Computed values

- PtSe (platinum selenide) in R3m, no. 160: DFT (r2SCAN) unit cell volume (hexagonal axes) 346.5 Å³, number of atoms in the cell 18, volume per atom 19.25 Å³
- P2Te5 in Fdd2: DFT (r2SCAN) (remark: doubtful: it relaxed to a cell whose proportions differ from the given one's by over 8%) unit cell volume (56 atoms) 2421 Å³, volume per atom 43.23 Å³
- Ba-Sr-Ir compound BaSr2Ir in Cm, no. 8: r2SCAN+rVV10 unit cell volume (16 atoms) 707.5 Å³
- Ga2AlN3 (gallium aluminum nitride) in R3, no. 146: PET-OMat-S (machine-learned potential) unit cell volume (hexagonal axes) 409.4 Å³, number of atoms in the cell 36
- Mg3Al2SiO8 in Cm: hybrid DFT (HSE06) unit cell volume (Z = 2) 277.0 Å³
- Cu2ZnGeTe2S2 in Pmn21, no. 31: HSEsol volume of the unit cell 354.4 Å³, number of atoms in the cell 16, volume per atom 22.15 Å³
- CsWAsO6 in Ima2, no. 46: DFT (r2SCAN) unit-cell volume (36 atoms) 491.4 Å³, volume per atom 13.65 Å³
- MnFe4Pt4Ni in P4mm: DFT-PBEsol unit cell volume 130.8 Å³, number of atoms in the cell 10
- RuNiAgAl2 in I4mm: PET-OMat-S (machine-learned potential) cell volume V 139.2 Å³, number of formula units Z 2
- Mo-Mn-Fe-Ga compound MoMnFeGa in P-43m, no. 215: MACE-MPA-0 (machine-learned potential) unit cell volume 209.0 Å³, number of formula units Z 4
- LiSbF4 in P21: DFT-PBEsol unit cell volume (12 atoms) 179.3 Å³
- Ba2C in P4/mmm: DFT (r2SCAN) cell volume (Z = 2) 263.1 Å³
- Fe2P2O7 (iron(II) diphosphate) in C2/m, no. 12: GAM cell volume (22 atoms) 252.6 Å³
- Fr-K-Au-Bi compound FrK2Au3Bi2 in R-3m, no. 166: DFT-PBEsol unit cell volume (hexagonal axes, Z = 3) 770.5 Å³
- Fe-Co-Ni compound FeCo3Ni8 in P-31m, no. 162: hybrid DFT (HSE06) (remark: doubtful: the cell isn't fully relaxed) unit cell volume 136.2 Å³, number of formula units Z 1
- TlHgInCl6 (thallium mercury indium chloride) in P312, no. 149: DFT (LDA) (remark: doubtful: it relaxed to a cell whose proportions differ from the given one's by over 8%) volume of the unit cell (9 atoms) 248.6 Å³, volume per atom 27.62 Å³
- Sc2In2Zr3N4 (scandium indium zirconium nitride) in R-3m, no. 166: DFT (r2SCAN) cell volume (hexagonal axes, 33 atoms) 490.7 Å³
- MgCdHgTe3 (magnesium cadmium mercury telluride) in Cm, no. 8: DFT-PBEsol cell volume V (12 atoms) 407.9 Å³, volume per atom 33.99 Å³
- Ta-Mo compound TaMo5 in P2/m, no. 10: DFT (r2SCAN) unit cell volume (Z = 1) 95.84 Å³, volume per atom 15.97 Å³
- Pt-Sn compound Pt3Sn in I4/mmm, no. 139: DFT (r2SCAN) cell volume 131.0 Å³, number of formula units Z 2, volume per atom 16.38 Å³
- In4Se3S in P3m1: PBE+D3(BJ) volume of the unit cell 225.9 Å³, number of atoms in the cell 8, volume per atom 28.23 Å³
- α-manganous sulfide: DFT (r2SCAN) unit cell volume 138.0 Å³, number of atoms in the cell 8
- Mn4Pd8MgInBi2 in C2/m: DFT (r2SCAN) cell volume (Z = 2) 538.8 Å³
- μ-Ta6Fe7: DFT-PBEsol volume of the unit cell (hexagonal axes) 527.1 Å³, number of formula units Z 3
- Co21Ga2B6 (cobalt gallium boride) in Fm-3m, no. 225: DFT (r2SCAN) unit cell volume (Z = 4) 1123 Å³
- PbTi2SnS6 (lead titanium tin sulfide) in P4/mmm, no. 123: SevenNet-l3i5 (machine-learned potential) volume of the conventional unit cell (Z = 1) 217.0 Å³, volume per atom 21.70 Å³
- Ge3Si in P3m1, no. 156: AM05 unit cell volume 89.17 Å³, number of formula units Z 1
- zinc orthosilicate-II: r2SCAN+rVV10 volume of the conventional unit cell 314.7 Å³, number of formula units Z 4
- EuAg2GaGe in I4mm: MACE-MPA-0 (machine-learned potential) cell volume 215.5 Å³, number of atoms in the cell 10, volume per atom 21.55 Å³
- Ba2Sr2CaO5 (barium strontium calcium oxide) in Cm, no. 8: rigid-ion Morse (force field) cell volume V 355.9 Å³, number of formula units Z 2
- YHfNO2 in I212121, no. 24: DFT-PBEsol conventional cell volume 257.9 Å³, number of formula units Z 4
- GdPdSb2 (gadolinium palladium antimonide) in P4/nmm, no. 129: DFT (r2SCAN) conventional cell volume (8 atoms) 191.0 Å³, volume per atom 23.88 Å³